Calculated properties

With r2SCAN+rVV10, we obtain for K4U3PuS8 in R-3m an energy above the hull (EAH) of 5 meV atom⁻¹, a cohesive energy per atom of 4.95 eV/atom, a mass per unit volume of 5.35 g/cm^3 and an E<sub>form</sub> (SOC) of -1.804 eV/atom.
With r2SCAN+rVV10, we obtain for ordered Rb<sub>0.5</sub>K<sub>1.5</sub>CuAs in Pm, no. 6 an energy above the hull (EAH) of 4 meV atom⁻¹, a cohesive energy per atom of 2.68 eV/atom and a mass per unit volume of 3.57 g/cm^3.
With r2SCAN+rVV10, we obtain for C<sub>13</sub>H<sub>15</sub>NO<sub>4</sub> in P-1, no. 2 an energy above the hull (EAH) of 244 meV atom⁻¹, a cohesive energy per atom of 4.82 eV/atom and a mass per unit volume of 1.42 g/cm^3.
With r2SCAN, we obtain for Li<sub>3</sub>Tb<sub>2</sub>SbS<sub>6</sub> in C2/m, no. 12 (remark: 4f levels left out) an energy above the hull (EAH) of 17 meV atom⁻¹, a mass per unit volume of 4.39 g/cm^3 and an E<sub>form</sub> (SOC) of -1.652 eV/atom.
With r2SCAN, we obtain for ZrNbO<sub>4</sub> in Cmmm, no. 65 an energy above the hull (EAH) of 105 meV atom⁻¹, a cohesive energy per atom of 7.08 eV/atom and a mass per unit volume of 5.52 g/cm^3.
Calculations on Li<sub>3</sub>Nb<sub>2</sub>VO<sub>6</sub> in C2/m, no. 12 with r2SCAN+U yield an energy above the hull (EAH) of 94 meV atom⁻¹ and a mass per unit volume of 5.15 g/cm^3.
Calculations on ZnInAsSe in R3m, no. 160 with r2SCAN+rVV10 yield an energy above the hull (EAH) of 49 meV atom⁻¹, a cohesive energy per atom of 3.07 eV/atom and a mass per unit volume of 5.44 g/cm^3.
With r2SCAN, we obtain for CaSeO4 in Cmce an energy above the hull (EAH) of 0.0 meV atom⁻¹, a cohesive energy per atom of 4.48 eV/atom and a mass per unit volume of 3.67 g/cm^3. Measurements on CaSeO4 (tetragonal, I41/a) find a density of 3.93 g/cm³.
With r2SCAN+U, we obtain for NaYCoWO<sub>6</sub> in P2<sub>1</sub>, no. 4 an energy above the hull (EAH) of 1 meV atom⁻¹ and a mass per unit volume of 6.50 g/cm^3.
Calculations on diammonium hexafluorotitanate in P-3m1, no. 164 with r2SCAN+rVV10 yield an energy above the hull (EAH) of 15 meV atom⁻¹, a cohesive energy per atom of 4.08 eV/atom and a mass per unit volume of 2.43 g/cm^3.
With r2SCAN+rVV10, we obtain for Cs<sub>4</sub>Ga<sub>2</sub>S<sub>5</sub> in P-1, no. 2 an energy above the hull (EAH) of 0.0 meV atom⁻¹, a cohesive energy per atom of 3.57 eV/atom and a mass per unit volume of 3.91 g/cm^3.
Calculations on CdSiN<sub>2</sub> in I-42d, no. 122 with r2SCAN yield an energy above the hull (EAH) of 23 meV atom⁻¹, a cohesive energy per atom of 4.56 eV/atom and a mass per unit volume of 5.95 g/cm^3.
Calculations on Ba<sub>2</sub>LaBiO<sub>6</sub> in P2<sub>1</sub>/c, no. 14 with r2SCAN yield an energy above the hull (EAH) of 0.0 meV atom⁻¹, a cohesive energy per atom of 5.33 eV/atom, a mass per unit volume of 7.00 g/cm^3 and an E<sub>form</sub> (SOC) of -2.554 eV/atom.
With r2SCAN, we obtain for Rb<sub>3</sub>PdH<sub>5</sub> in P4/mbm, no. 127 an energy above the hull (EAH) of 0.0 meV atom⁻¹, a cohesive energy per atom of 2.33 eV/atom and a mass per unit volume of 3.40 g/cm^3.
With r2SCAN+U, we obtain for SrCoF<sub>4</sub> in Ama2, no. 40 an energy above the hull (EAH) of 70 meV atom⁻¹ and a mass per unit volume of 4.33 g/cm^3.
With r2SCAN+rVV10, we obtain for RbMgNpBr6 in P-31c an energy above the hull (EAH) of 68 meV atom⁻¹, a cohesive energy per atom of 3.66 eV/atom, a mass per unit volume of 4.19 g/cm^3 and an E<sub>form</sub> (SOC) of -1.805 eV/atom.